La$_{2}$CuInS$_{5}$ [Cmc2$_{1}$] by DFT-PBE -> cell volume V 780.5 Å³, number of atoms in the cell 36
In$_{6}$ReO$_{12}$ [R$\bar{3}$] by DFT (r2SCAN) -> unit cell volume (hexagonal axes) 701.7 Å³, number of formula units Z 3
SnTe$_{2}$S$_{6}$ [C2/m] by r2SCAN+rVV10 -> conventional cell volume 438.3 Å³, number of formula units Z 2
Ru2HgSi [P4/mmm] by DFT-PBEsol -> unit cell volume 57.99 Å³, number of formula units Z 1
IrCoNi$_{2}$Si$_{4}$ [Pm] by GFN1-xTB (tight binding) (remark: doubtful: it relaxed to a cell whose proportions differ from the given one's by over 8%) -> volume of the unit cell 110.5 Å³, number of formula units Z 1
Ba2Ag2HfSe5 [C2/m] by r2SCAN+rVV10 -> unit cell volume (Z = 2) 526.6 Å³, volume per atom 26.33 Å³
NbMo$_{7}$ [Cmmm] by DFT-PBEsol -> conventional cell volume (16 atoms) 248.9 Å³, volume per atom 15.56 Å³
Sb2Te3 [R-3m] by SevenNet-l3i5+D3(BJ) (machine-learned potential) -> unit cell volume (hexagonal axes, Z = 3) 471.0 Å³, volume per atom 31.40 Å³
YCu$_{6}$Au$_{6}$ [Immm] by DFT (r2SCAN) -> unit cell volume (Z = 2) 405.1 Å³
Ru$_{4}$Co [Immm] by DFT (r2SCAN) -> volume of the unit cell (Z = 2) 129.7 Å³
CdSiAsP [I2$_{1}$2$_{1}$2$_{1}$] by DFT (r2SCAN) -> volume of the conventional unit cell 360.7 Å³, number of atoms in the cell 16, volume per atom 22.54 Å³
Bi$_{2}$Se$_{3}$ (bismuth(III) selenide) [P6$_{3}$/m] by r2SCAN+rVV10 -> volume of the conventional unit cell 913.5 Å³, number of formula units Z 6, volume per atom 30.45 Å³
MgCo$_{2}$P$_{2}$ [I4/mmm] by DFT-PBEsol -> unit cell volume (10 atoms) 124.7 Å³
Fe$_{7}$Pd$_{9}$ [I4/mmm] by DFT (r2SCAN) (remark: not the ground state) -> conventional cell volume (32 atoms) 450.5 Å³, volume per atom 14.08 Å³
SrGeN$_{2}$ [P4/nmm] by DFT-PBE -> unit cell volume 115.2 Å³, number of atoms in the cell 8
β-GaAlO$_{3}$ by DFT-PBEsol -> cell volume V 202.0 Å³, number of atoms in the cell 20, volume per atom 10.10 Å³
KLiHgGe [P21/m] by DFT (r2SCAN) -> unit-cell volume 247.8 Å³, number of formula units Z 2
CaMgV$_{4}$O$_{10}$ [Amm2] by MACE-MPA-0 (machine-learned potential) -> volume of the conventional unit cell (32 atoms) 450.4 Å³
NaSb$_{5}$O$_{8}$ [P$\bar{1}$] by DFT (r2SCAN) -> volume of the unit cell 484.7 Å³, number of atoms in the cell 28, volume per atom 17.31 Å³
CsNiBO$_{3}$ [P2$_{1}$2$_{1}$2$_{1}$] by PBE+U -> volume of the unit cell 367.9 Å³, number of atoms in the cell 24
AgInTe$_{2}$ (silver indium telluride) [I$\bar{4}$2d] by r2SCAN+rVV10 -> volume of the conventional unit cell (16 atoms) 535.0 Å³
T′-Nd2CuO4 [I4/mmm] by vdW-DF3-opt2 -> volume of the unit cell 190.5 Å³, number of atoms in the cell 14, volume per atom 13.61 Å³
Ag$_{3}$CuCl$_{4}$ [I$\bar{4}$2m] by DFT-PBEsol -> cell volume 376.1 Å³, number of formula units Z 2
Ag$_{2}$GeTe$_{2}$Se [Imm2] by DFT (r2SCAN) -> unit cell volume 352.1 Å³, number of formula units Z 2, volume per atom 29.34 Å³
Sc$_{2}$PdCuAl$_{4}$ [Amm2] by DFT-PBEsol -> cell volume 264.3 Å³, number of formula units Z 2
ordered Sn$_{0.5}$Ge$_{0.5}$Te [P4/mmm] by DFT-PBE -> unit cell volume 122.0 Å³, number of atoms in the cell 4
Ga$_{3}$As$_{2}$Sb [P3m1] by r2SCAN-L -> cell volume V (Z = 1) 149.3 Å³
ScHfCuZn [P4mm] by optB88-vdW -> unit-cell volume (4 atoms) 70.75 Å³
C26H20MnN10O4S2 [P-1] by r2SCAN+rVV10 -> unit-cell volume 665.9 Å³, number of atoms in the cell 63
TiPdNiAl [F$\bar{4}$3m] by DFT-PBEsol -> unit cell volume 218.2 Å³, number of atoms in the cell 16
KSrBr$_{3}$ [Cmcm] by hybrid DFT (HSE06) -> unit cell volume 727.6 Å³, number of atoms in the cell 20
TlSe-type In$_{0.5}$Ga$_{0.5}$Se by DFT-PBEsol -> volume of the conventional unit cell 392.5 Å³, number of atoms in the cell 16